## Co₂₁Sn₂B₆ (Fm3̄m, no. 225)
r2SCAN meta-GGA results
density: 8.80 g/cm³
cohesive energy: 5.01 eV/atom
states at Fermi level: 0.93 per eV per atom

## La₃NiGa₅ (P6̄2m, no. 189)
r2SCAN meta-GGA results
absorption of a small sphere in water (400 to 700 nm): 12 μm²/μm³
absorption of a small sphere in water (700 to 1350 nm): 4.0 μm²/μm³

## Y₂Zn₁₆In (R3m, no. 160), (011̄1) surface
r2SCAN meta-GGA results
surface energy: 1.17 J/m2

## tetragonal LaOCl (P4/nmm)
r2SCAN meta-GGA results
remark: without LO-TO splitting
highest zone-center phonon: 464 cm-1

## Sc₂OsSn (P4/mmm, no. 123)
r2SCAN meta-GGA results
bulk modulus: 96 GPa

## MgPd₃In₃ (R3̄m, no. 166), Ga_{In}, 1/12 substitution
r2SCAN meta-GGA results
lattice constant a: 9.074 Å
lattice constant c: 5.525 Å
mean distance from the doped site to its 6 nearest neighbours: 2.662 Å
change in volume per atom: -1.171 %

## Sc₃Cu₂In (P4/mmm, no. 123)
r2SCAN meta-GGA results
elastic constant (C11): 129 GPa
elastic constant (C12): 58.0 GPa
elastic constant (C13): 75.0 GPa
elastic constant (C33): 111 GPa
elastic constant (C44): 60.5 GPa
elastic constant (C66): 55.7 GPa

## Hf₄AlP (P4/mcc, no. 124), (101) surface, 8.2 Å thick layer
HSE06 hybrid DFT results
calculated band gap: 0.00 eV

## Dy₂Cu₂In (P4/mbm, no. 127)
r2SCAN meta-GGA results
nearest neighbours (Cu–Cu): 2.53 Å
nearest neighbours (Dy–Cu): 2.87 Å
nearest neighbours (Cu–In): 2.99 Å

## Cr2O3 (R32), transition: Néel
HSE06 fit to orders, Monte Carlo results
Néel temperature by the fit to orders in HSE06: 227 K
expt.: Cr2O3 (eskolaite (α), R-3c): Néel temperature 308 K (approximate)

## CsK₂At₃ (P3̄m1, no. 164)
r2SCAN+rVV10 results
energy above hull: 19 meV/atom
density: 4.61 g/cm³
formation energy with spin-orbit coupling: -1.400 eV/atom

## Y₂MgPdO₆ (P2₁/c, no. 14)
r2SCAN meta-GGA results
electron mass (along b): 1.9 m_e
electron mass (along a): 4.9 m_e
electron mass (normal to the ab plane): 5.6 m_e

## U3Si (I4/mcm)
HSE06 hybrid DFT results
lattice constant a: 6.055 Å
lattice constant c: 8.481 Å
expt.: a = 6.03, c = 8.7 Å (SiU3 type)

## glassy Hf–Si–N–O (18.2 at.% Hf, 18.2 at.% Si, 18.2 at.% N and 45.5 at.% O), Hᵢ
HSE06 hybrid DFT results
remark: this method missed its lab check in oxides; a learned potential made the glass; only 2 of 6 sites gave a value
standard deviation over sites of the vertical level above valence band (charge 0 to +1): 0.50 eV

## LaMg₂Sb₂ (P3̄m1, no. 164)
r2SCAN+rVV10 results
plasma frequency: 3.29 eV
rms Fermi velocity: 5.58 ×10⁵ m/s
resistivity times mean free path: 26.0 ×10⁻¹⁶ Ω m²
lowest plasma frequency: 1.04 eV
highest plasma frequency: 3.96 eV
resistivity times mean free path along best axis: 17.9 ×10⁻¹⁶ Ω m²

## delafossite AgAlO₂ (R3̄m, no. 166)
r2SCAN meta-GGA results
field gradient Vzz (O): 3.90 ×10²¹ V/m²
field gradient's asymmetry (O): 0.00
quadrupole coupling size (O): 2.41 MHz
highest NQR line (O): 0.724 MHz

## Sc₂Rh₃Ge₅ (Cmc2₁, no. 36)
r2SCAN meta-GGA results
mean Bader basin volume (Sc): 11.1 Å³
mean Bader basin volume (Rh): 19.3 Å³
mean Bader basin volume (Ge): 16.9 Å³

## La₆N₃S₄Cl (Pnma, no. 62)
r2SCAN meta-GGA results
energy above hull: 62 meV/atom
cohesive energy: 5.86 eV/atom
density: 5.17 g/cm³

## AcFeO₆Br (P312, no. 149)
HSE06 hybrid DFT results
magnetic moment: 0.22 μB/atom

## Sr₄HfO₆ (R3̄c, no. 167)
r2SCAN meta-GGA results
density: 6.02 g/cm³
energy above competing phases: 66 meV/atom
cohesive energy: 6.00 eV/atom

## PdPt3Si4 (Pm)
r2SCAN meta-GGA results
remark: metallic, and in good metals electrons carry most of the heat
bulk over shear modulus: 2.41
longitudinal sound speed: 5.02 km/s
transverse sound speed: 2.59 km/s
mean sound speed: 2.90 km/s
Debye temperature: 351 K
minimum lattice thermal conductivity: 0.93 W/(m K)

## Fr3TcO3 (P21/m)
r2SCAN+rVV10 results
Neel temperature: 3.7 K
mean field temperature: 5.9 K
Curie Weiss temperature: 1.7 K
magnon bandwidth: 2.3 meV
fastest magnon speed: 0.69 km/s
slowest magnon speed: 0.23 km/s

## ZrTiSe₄ (P2/m, no. 10)
revTPSS results
remark: doubtful: it includes the strain energy of another functional's geometry
formation energy: -1.27 eV/atom

## Ac(NO3)(OH)2 (P21)
r2SCAN+rVV10 results
electrons per atom (filled shells, H 1s): 0.3
band centre from the valence band top (filled shells, H 1s): -4.70 eV
electrons per atom (filled shells, O 2p): 4.6
band centre from the valence band top (filled shells, O 2p): -2.55 eV